With r2SCAN, we obtain for La4PtN2 [No. 63] a μ_0M_s of 0.030 T and a spin polarisation at the Fermi level of 8 %.

Calculations on Mg6ZnCrO8 [No. 123] with r2SCAN+U yield a μ_0M_s of 0.30 T and a spin polarisation at the Fermi level of 87 %.

Calculations on CsK4Ag3F12 [Im-3] with r2SCAN yield a μ_0M_s of 0.061 T and a spin polarisation at the Fermi level of 100 %.

With r2SCAN, we obtain for CeFe2Ge2 [No. 139] a μ_0M_s of 0.82 T and a spin polarisation at the Fermi level of 13 %.

With r2SCAN+U+rVV10, we obtain for Cu2SbBr6 [No. 12] a μ_0M_s of 0.044 T and a spin polarisation at the Fermi level of -76 %.

Calculations on La3N [No. 193] with r2SCAN+rVV10 yield a μ_0M_s of 0.19 T and a spin polarisation at the Fermi level of 51 %.

With r2SCAN+U, we obtain for Na2CuMnCl6 [P1] a μ_0M_s of 0.19 T.

With r2SCAN, we obtain for La4Sn2As [No. 122] a μ_0M_s of 0.036 T and a spin polarisation at the Fermi level of 28 %.

Calculations on Ni5Zn [No. 65] with r2SCAN yield a μ_0M_s of 0.49 T and a spin polarisation at the Fermi level of -63 %.

Calculations on Ba3In2PaO9 [No. 164] with r2SCAN yield a μ_0M_s of 0.049 T and a spin polarisation at the Fermi level of -83 %.

With r2SCAN, we obtain for Co2Pd5Pt4 [No. 10] a μ_0M_s of 0.55 T and a spin polarisation at the Fermi level of -51 %.

With r2SCAN+U, we obtain for CuCo3O4 [No. 5] a μ_0M_s of 0.00 T and an energy gain of the FM state over the most stable alternative spin configuration of -47 meV per magnetic atom.